DFT results

- Ag6 Ge2 O7 in P21, No. 4: r2SCAN shifted to the HSE06 gap theoretical absorption onset energy minus bandgap 0.62 eV, absorption threshold for vertical transitions at α = 10 μm⁻¹ 2.83 eV, linear absorption coefficient (direct transitions, 589 nm) 2.6 per μm, ideal solar cell efficiency for a 0.5 μm thick absorber with direct absorption only 17.9 %
- S2 V3 in I4/mmm, No. 139, freestanding sheet, 3 layers thick: r2SCAN+rVV10 energy of cleavage 0.53 J m-2
- Ag1 Cl6 Sr2 in P21/c, No. 14: r2SCAN+rVV10 shifted to the HSE06 gap theoretical absorption onset energy minus bandgap 0.18 eV, absorption threshold for vertical transitions at α = 10 μm⁻¹ 1.78 eV, linear absorption coefficient (direct transitions, 589 nm) 0.00 per μm, ideal solar cell efficiency for a 0.5 μm thick absorber with direct absorption only 19.3 %
- O16 P5 Sb2 in Pc, No. 7: r2SCAN E_above_hull 54 meV/atom, cohesive energy (E_coh) 4.96 eV per atom, mass per unit volume 2.87 g/cm³, ΔEf with SOC -2.022 eV per atom
- tantalum monoxide in R-3m, No. 166, pressure: 16 GPa: HSE06 softest optical mode frequency at q = 0 (negative if unstable) 256.5 1/cm
- Ge11 N6 Sr14 in Pmmn, No. 59: r2SCAN+rVV10 largest intraband plasma frequency 3.30 eV, plasma frequency anisotropy ωp,max/ωp,mid 2.5
- Ba1 La3 in P4/mmm, No. 123: r2SCAN ε″ (interband, 0.5 eV) 65, ε″ (interband, 0.75 eV) 51, ε″ (interband, 1 eV) 42, ε″ (interband, 1.25 eV) 42, ε″ (interband, 1.5 eV) 30, ε″ (interband, 2 eV) 17
- tripotassium hydrogen diselenate in C2/c, No. 15, (20-1) surface, terminated by half a layer of H, with O beneath, from the bulk band edges: HSE06 surface electron affinity (EA) 2.44 eV
- C1 Si3 Sn4 in Amm2, No. 38, biaxial ε∥ = -1%, (001) plane: r2SCAN lattice parameter a 4.030 angstrom, cell parameter along the b axis 8.146 angstrom, unit-cell parameter c 11.71 angstrom, mass per unit volume 4.936 g/cm³, average distance from each atom to its closest neighbor 2.315 angstrom, shortest bond length from C to its first coordination sphere 2.243 angstrom
- Co1 P1 Sr1 in P4/nmm, No. 129, (001) surface, Sr-terminated, with P beneath: r2SCAN+rVV10 E_vac − EF 3.21 eV
- Cl2 O7 Pr2 Ta2 in C2/m, No. 12, at a temperature of 300 K: r2SCAN frequency at which the normalised accumulated lattice thermal conductivity for 100 nm crystallites reaches 50% 84 1/cm, frequency at which the normalised accumulated lattice thermal conductivity for 100 nm crystallites reaches 90% 284 1/cm
- osmium oxide pentafluoride in Pnma, No. 62: r2SCAN+rVV10 mean Bader effective charge QB of Os 3.12 e, mean Bader effective charge QB of O -0.49 e, mean Bader effective charge QB of F -0.53 e